DFT results

r²SCAN run on AuCuSn2Y2 (space group Pm, monoclinic) finished: mean Bader basin volume (Y) = 16.3 Å³, mean Bader basin volume (Cu) = 19.8 Å³, mean Bader basin volume (Au) = 28.7 Å³, mean Bader basin volume (Sn) = 30.8 Å³
r2SCAN+rVV10 run on AgScSe4Sn (space group Imma, orthorhombic) finished: mean Bader basin volume (Ag) = 23.5 Å³, mean Bader basin volume (Sc) = 10.8 Å³, mean Bader basin volume (Sn) = 17.3 Å³, mean Bader basin volume (Se) = 31.4 Å³
r2SCAN+rVV10 run on S4SnSr3 (space group Pmmm, orthorhombic) finished: mean Bader basin volume (Sr) = 18.7 Å³, mean Bader basin volume (Sn) = 23.8 Å³, mean Bader basin volume (S) = 33.3 Å³
r²SCAN run on Au2IrLa3Mg3 (space group P-62m, hexagonal) finished: mean Bader basin volume (La) = 24.3 Å³, mean Bader basin volume (Mg) = 8.6 Å³, mean Bader basin volume (Ir) = 45.8 Å³, mean Bader basin volume (Au) = 38.3 Å³
r²SCAN run on melilite-type Ge2MnOS6Sr2 finished: mean Bader basin volume (Sr) = 19.1 Å³, mean Bader basin volume (Mn) = 13.6 Å³, mean Bader basin volume (Ge) = 12.2 Å³, mean Bader basin volume (O) = 15.8 Å³, mean Bader basin volume (S) = 31.6 Å³
r²SCAN run on BiCoLa4 (space group C2/c, monoclinic) finished: mean Bader basin volume (La) = 29.1 Å³, mean Bader basin volume (Co) = 27.9 Å³, mean Bader basin volume (Bi) = 44.6 Å³
r²SCAN run on Ag3BaSr (space group Cmcm, orthorhombic) finished: mean Bader basin volume (Ba) = 29.1 Å³, mean Bader basin volume (Sr) = 23.6 Å³, mean Bader basin volume (Ag) = 33.5 Å³
r²SCAN run on Ca4CuGa (space group I422, tetragonal) finished: mean Bader basin volume (Ca) = 19.3 Å³, mean Bader basin volume (Cu) = 48.4 Å³, mean Bader basin volume (Ga) = 53.1 Å³
r²SCAN run on Cu7O12Y (space group Im-3, cubic) finished: mean Bader basin volume (Y) = 11.6 Å³, mean Bader basin volume (Cu) = 7.8 Å³, mean Bader basin volume (O) = 10.2 Å³
r²SCAN run on cubic FeSbV finished: mean Bader basin volume (Fe) = 14.4 Å³, mean Bader basin volume (Sb) = 23.9 Å³
r²SCAN run on Cs2Sn2Ge2O7 (space group P-3m1) finished: mean Bader basin volume (Cs) = 32.9 Å³, mean Bader basin volume (Sn) = 27.1 Å³, mean Bader basin volume (Ge) = 8.1 Å³, mean Bader basin volume (O) = 16.6 Å³